orthorhombic MgIn3Ga2O8 (Imm2)
functional: r²SCAN
average bond length from In to its 4 closest atoms: 2.162 Å